{"compound": "As4Ba2PaSc", "space_group": "P2/m", "method": "r2SCAN shifted to the HSE06 gap with spin–orbit coupling", "refractive index for 589 nm light polarised at an angle of 53° to the a-axis": 3.26, "refractive index for 589 nm light polarised parallel to the b-axis": 3.56, "refractive index (589 nm, 35° from c)": 3.78}
{"compound": "F8In2Mg3", "space_group": "C2/m", "method": "r2SCAN+rVV10 shifted to the HSE06 gap", "refractive index at 589 nm for light polarized almost perpendicular to the bc plane": 1.61, "refractive index (589 nm, 3° from c)": 1.78, "refractive index for 589 nm light polarised parallel to the b-axis": 1.81}
{"compound": "Ba2V2Te2O11", "space_group": "P21/m", "method": "r2SCAN shifted to the HSE06 gap", "n (E ∥ a, λ = 589 nm)": 1.98, "refractive index for 589 nm light polarised parallel to the b-axis": 2.03, "index of refraction at 589 nm for light polarized perpendicular to the ab-plane": 2.08}
{"compound": "BeGeNa2Te4", "space_group": "I-4", "method": "r2SCAN+rVV10 shifted to the HSE06 gap", "refractive index at 589 nm (E ⊥ c)": 3.11, "real part of the refractive index for E ∥ c at 589 nm": 3.00}
{"compound": "Cu2NbO24P6Ti3", "space_group": "R3", "method": "r2SCAN+U shifted to the HSE06 gap", "refractive index at 589 nm (E ⊥ c)": 1.81, "real part of the refractive index for E ∥ c at 589 nm": 1.32}
{"compound": "CaO2", "space_group": "Cmcm", "method": "r2SCAN shifted to the HSE06 gap", "n (E ∥ a, λ = 589 nm)": 1.78, "refractive index for 589 nm light polarised parallel to the b-axis": 1.62, "real part of the refractive index for E ∥ c at 589 nm": 1.63, "experiment": "CaO2 (tetragonal, I4/mmm): refractive index 1.895 (at 589 nm)"}
{"compound": "C10H16Cu3N10Zn", "space_group": "P-1", "method": "r2SCAN+rVV10 shifted to the HSE06 gap", "refractive index at 589 nm in a direction 45° from the b axis": 1.67, "n (E ∥ a, λ = 589 nm)": 1.75, "refractive index (589 nm, 38° from c)": 1.75}
{"compound": "Sr5W2N7", "space_group": "P-1", "method": "r2SCAN shifted to the HSE06 gap", "refractive index for 589 nm light polarised at an angle of 25° to the a-axis": 2.42, "refractive index (589 nm, 8° from c)": 2.44, "refractive index at 589 nm in a direction 30° from the b axis": 2.67}
{"compound": "Cr2O10Rb2U", "space_group": "P-1", "method": "r2SCAN shifted to the HSE06 gap", "refractive index at 589 nm in a direction 32° from the b axis": 1.88, "refractive index for 589 nm light polarised at an angle of 40° to the a-axis": 1.94, "real part of the refractive index for E ∥ c at 589 nm": 1.97}
{"compound": "Bi2Cs2Pd", "space_group": "Cmcm", "method": "r2SCAN shifted to the HSE06 gap with spin–orbit coupling", "n (E ∥ a, λ = 589 nm)": 2.92, "refractive index for 589 nm light polarised parallel to the b-axis": 2.69, "real part of the refractive index for E ∥ c at 589 nm": 1.93}
{"compound": "BF3OPb", "space_group": "P21/c", "method": "r2SCAN+rVV10 shifted to the HSE06 gap", "refractive index (589 nm, 7° from c)": 1.77, "refractive index for 589 nm light polarised parallel to the b-axis": 1.78, "refractive index at 589 nm for light polarized almost perpendicular to the bc plane": 1.79}
{"compound": "Br2CdCl2Tl2", "space_group": "Ama2", "method": "r2SCAN+rVV10 shifted to the HSE06 gap", "n (E ∥ a, λ = 589 nm)": 2.13, "refractive index for 589 nm light polarised parallel to the b-axis": 2.09, "real part of the refractive index for E ∥ c at 589 nm": 2.11}